Computed values

[r²SCAN] SrI2 (space group Pnma): unit cell volume (Z = 4) = 526.8 Å³
[HSE] Cu2ZnSiTe4 (space group #82): unit cell volume = 431.0 Å³, number of formula units Z = 2
[r²SCAN] Zn3Hg3Se4Te2 (space group Cm): unit cell volume (Z = 2) = 669.0 Å³
[LAK] hexagonal RhB: unit cell volume = 41.58 Å³, number of atoms in the cell = 4, volume per atom = 10.40 Å³
[r²SCAN] CaAuIn6 (space group #123): unit cell volume (8 atoms) = 210.4 Å³
[SevenNet-0 (machine-learned potential)] VNi (space group #141): unit cell volume (8 atoms) = 96.77 Å³, volume per atom = 12.10 Å³
[r2SCAN+rVV10] YbSe4Br6 (space group #2): unit cell volume = 324.4 Å³, number of atoms in the cell = 11, volume per atom = 29.49 Å³
[r2SCAN+rVV10] Sr2Ca (space group P-3m1): unit cell volume = 153.9 Å³, number of atoms in the cell = 3, volume per atom = 51.31 Å³
[r²SCAN] Ca4Pd2Ga3 (space group #12): unit cell volume (18 atoms) = 430.0 Å³
[r²SCAN] CaSc4Rh5 (space group #123): unit cell volume (10 atoms) = 171.4 Å³
[HSEsol] marcasite-type RuAs2 (space group Pnnm): unit cell volume = 97.08 Å³, number of formula units Z = 2
[r²SCAN] Mg3V9O16 (space group P-4m2): unit cell volume (Z = 1) = 296.5 Å³, volume per atom = 10.59 Å³
[LDA] GeSi7 (space group Amm2): unit cell volume (16 atoms) = 317.0 Å³
[r²SCAN] Dy4OsIn (space group #216): unit cell volume = 2505 Å³, number of atoms in the cell = 96, volume per atom = 26.09 Å³
[rVV10] InBN2 (space group #12): unit cell volume = 187.3 Å³, number of formula units Z = 4
[PBE+D3(BJ)] Al3B5N8 (space group #156): unit cell volume = 160.9 Å³, number of formula units Z = 1, volume per atom = 10.05 Å³
[LDA] TiBrCl (space group #129): unit cell volume (6 atoms) = 122.8 Å³
[r²SCAN] BaMgSbH (space group #129): unit cell volume (Z = 2) = 206.7 Å³
[GGA-PBEsol] TiRh3 (space group #221): unit cell volume = 54.93 Å³, number of atoms in the cell = 4
[GGA-PBEsol] In2AlN3 (space group #164): unit cell volume = 133.7 Å³, number of atoms in the cell = 12
[r²SCAN] LiMn2CuAs2 (space group #129): unit cell volume (12 atoms) = 207.2 Å³
[r2SCAN+rVV10] Ca3Sb2 (space group #62): unit cell volume = 636.4 Å³, number of atoms in the cell = 20
[PBE+U] CrFeNi4O8 (space group #12): unit cell volume (28 atoms) = 295.7 Å³, volume per atom = 10.56 Å³
[optB86b-vdW] HfSe2S (space group #11): unit cell volume (8 atoms) = 176.9 Å³
[GGA-PBEsol] Cs3RbF4 (space group #229): unit cell volume = 355.8 Å³, number of formula units Z = 2
[r²SCAN] Ba3SnSb2O9 (space group #164): unit cell volume (15 atoms) = 222.9 Å³
[MACE-MPA-0 (machine-learned potential)] Sr2SnHfO6 (space group #123): unit cell volume (10 atoms) = 140.0 Å³
[r²SCAN] Pd3CoPtNi7 (space group #25) (remark: doubtful: the cell isn't fully relaxed): unit cell volume (12 atoms) = 147.0 Å³
[GGA-PBEsol] fluorite-type CrH2 (remark: not the ground state; doubtful): unit cell volume (12 atoms) = 65.92 Å³
[PET-OMat-S (machine-learned potential)] CuNi4AlSe8 (space group #216): unit cell volume = 1068 Å³, number of atoms in the cell = 56
[GGA-PBEsol] TiZrSn2Bi2 (space group #99): unit cell volume (6 atoms) = 140.3 Å³
[rSCAN] NaGeCl3 (space group #161): unit cell volume (hexagonal axes, Z = 6) = 883.9 Å³